Formula; Symmetry; Method; Remark; Magnetization M [μB/atom]
Ru5Ti4Sb2; P-3m1, trigonal; r²SCAN; -; 0.0
AlRu2Sc; Fm-3m, cubic; r²SCAN; -; 0.0
VLi2NaO4; I-42m, tetragonal; r2SCAN+rVV10; -; 0.0
TiHfNCl2; P3m1, trigonal; r2SCAN+rVV10; the magnetic order is undecided; 0.0
RhLaCsH5; P4/nmm, tetragonal; r²SCAN; -; 0.0
cubic perovskite MoBaO3; -; PBEsol; -; 0.0
Rb2NiZn3F10; P-1; r²SCAN; -; 0.1
Ga2In2Pt6B; R-3m, rhombohedral; r²SCAN; -; 0.0
AgLi2F5; C2/c, monoclinic; r2SCAN+rVV10; -; 0.0
silver molybdate; Fddd, orthorhombic; PBE; -; 0.0
Ga2La; I4_1/amd, tetragonal; r²SCAN; -; 0.0
Hg2PbSeS2; R3m, rhombohedral; HSE06+D3; -; 0.0
La4O5Se; P-3m1, trigonal; PBE; -; 0.0
Fe2V4C; Fd-3m, cubic; PBE; -; 0.0
SiH3Cl; Cmc21; r2SCAN+rVV10; -; 0.0
NiScAs; F-43m, cubic; PBE; -; 0.0